Q: What does WC give for TiMn2 in I4/mmm, no. 139?
A: The unit cell volume (Z = 2) is 72.01 Å³.